crystal	symmetry	functional	result
MnI<sub>2</sub>	Ibam, #72	r²SCAN+U+rVV10	cell volume V (12 atoms) 477.4 Å³
HfGaLuO<sub>5</sub>	Pnma, #62	DFT-r2SCAN	unit cell volume 385.0 Å³; number of formula units Z 4; volume per atom 12.03 Å³
Al<sub>3</sub>Sb<sub>2</sub>As	Cmcm, #63	DFT-r2SCAN	cell volume 519.5 Å³; number of atoms in the cell 24
CoRh<sub>2</sub>W	Ama2, #40	DFT-PBEsol	volume of the conventional unit cell (16 atoms) 209.3 Å³; volume per atom 13.08 Å³
CdZnSe2	P-4m2	DFT-PBEsol	conventional cell volume 102.3 Å³; number of formula units Z 1
Al<sub>6</sub>C<sub>3</sub>N<sub>2</sub>	R-3m, #166	DFT-r2SCAN	cell volume (hexagonal axes) 368.7 Å³; number of formula units Z 3
orthorhombic AlGaIn2Sb4	Pmm2	DFT (LDA)	unit cell volume (8 atoms) 246.5 Å³
Cu<sub>3</sub>Ir	Pmm2, #25	AM05	cell volume V (4 atoms) 48.76 Å³
La<sub>8</sub>P<sub>4</sub>S<sub>3</sub>	C2/m, #12	r²SCAN+rVV10	volume of the unit cell 842.1 Å³; number of atoms in the cell 30
Sc6ZnSe2	P-62m	PET-OMat-S (machine-learned potential)	unit cell volume 184.6 Å³; number of atoms in the cell 9; volume per atom 20.51 Å³
Ni5Ir3	Cmmm	DFT-r2SCAN	unit cell volume (Z = 2) 192.0 Å³
HfZrS4	P-3m1	rev-vdW-DF2	unit-cell volume (6 atoms) 134.3 Å³
CrMnCdO<sub>4</sub>	C2/c, #15	r²SCAN+U	volume of the unit cell (Z = 4) 325.9 Å³
Co<sub>2</sub>PtSi<sub>6</sub>	Immm, #71	DFT-PBE	unit cell volume 250.9 Å³; number of atoms in the cell 18
Ti<sub>2</sub>Na<sub>2</sub>Sb<sub>2</sub>O	I4/mmm, #139	DFT-r2SCAN	unit cell volume 286.7 Å³; number of formula units Z 2
Ni<sub>6</sub>Fe	C2/m, #12	DFT-PBE	unit cell volume (14 atoms) 153.9 Å³